DFT results

r2SCAN run on LaMg3Rh (P21/m) finished: ħω_p = 2.86 eV, √⟨v_F²⟩ = 4.03 ×10⁵ m/s, ρ0 × λ = 25.8 ×10⁻¹⁶ Ω m², lowest plasma frequency ωp = 2.56 eV, ωp,max = 3.25 eV, ρλ along the most favorable axis = 20.6 ×10⁻¹⁶ Ω m²
r2SCAN+rVV10 run on Sr8AsP3Br4 (R-3m, #166) finished: VB1–VB2 splitting = 0.00 eV
SevenNet-l3i5 (machine-learned potential) run on SrCu (R-3m, #166), under uniaxial strain of -3% in the [0001] direction finished: volume per atom = 31 Å³/atom
r2SCAN run on Sr3Bi2 (P-3m1), (11-20) surface, 11.2 Å film finished: calculated Eg (direct) = 0.531 eV
HSE06 run on FrAsS3 (Immm, #71) finished: calculated smallest valence-to-conduction band separation at the same k-point = 2.47 eV, calculated E_gap with SO coupling = 2.46 eV, calculated direct band gap with SOC = 2.46 eV
PET-OMat-S (machine-learned potential) run on LiInSeTe (R3m, #160) finished: frequency of the lowest Γ-point optical mode (negative values denote imaginary frequencies) = 40.88 cm^-1
HSE06 run on ordered Hg0.5Zn0.5GeBi2 (I-4, #82) finished: volume per atom = 33 Å³/atom
PBEsol run on ScNb2Mg (P4/mmm) finished: frequency of the lowest Γ-point optical mode (negative values denote imaginary frequencies) = 151.3 cm^-1
r2SCAN run on LaYMg14 (Amm2, #38) finished: E_form = 0.0 eV per atom
r2SCAN + spin-orbit coupling run on cubic cesium strontium chloride, mobile electrons finished: Seebeck coefficient at 900 K and a carrier concentration of 1e+18 cm⁻³ = -526 uV/K, Seebeck coefficient at 900 K and a carrier concentration of 1e+19 cm⁻³ = -330 uV/K, Seebeck coefficient at 900 K and a carrier concentration of 1e+20 cm⁻³ = -150 uV/K
HSE06 run on wurtzite BeO (P63mc), Ge substituting for O, 1 in 24 finished: calculated width of the largest electronic gap close to EF = 3.805 eV, calculated highest occupied to lowest unoccupied eigenvalue gap = 1.893 eV, net magnetic moment of the simulation cell (spin only) = 2 Bohr magnetons [measured: undoped BeO (P63mc): band gap = 10.4 eV]
r2SCAN run on Sr3Pt3Cu (C2/m, #12) finished: E_form = -0.7 eV per atom